According to r2SCAN+rVV10, NiSe2 (R-3m, rhombohedral) has a unit-cell volume (hexagonal axes) of 180.0 Å³, a number of formula units Z of 3 and a volume per atom of 20.00 Å³.
At the PET-OMat-S (machine-learned potential) level, SnTi3 (Pm-3m, cubic) shows a unit-cell volume (4 atoms) of 71.95 Å³.
According to r2SCAN+D4, Zr3O4SeS (P4mm, tetragonal) has a unit-cell volume (Z = 2) of 251.1 Å³.
According to SCAN+rVV10, BeCs2O2 (I4/mmm, tetragonal) has a unit-cell volume of 237.0 Å³ and a number of formula units Z of 2.
According to MACE-MPA-0 (machine-learned potential), ThCN (C2/m, monoclinic) (remark: doubtful) has a unit-cell volume of 206.8 Å³ and a number of formula units Z of 4.
At the r2SCAN+SOC level, NbTaP2 (Pmm2, orthorhombic) shows a unit-cell volume of 126.7 Å³, a number of formula units Z of 2 and a volume per atom of 15.84 Å³.
At the DFT-r2SCAN level, Be6Ge2SiO12 (P-1, triclinic) shows a unit-cell volume of 388.9 Å³ and a number of atoms in the cell of 42.
At the DFT-HSE06 level, Mo2CaBaO8 (C2/c, monoclinic) shows a unit-cell volume of 912.5 Å³ and a number of formula units Z of 4.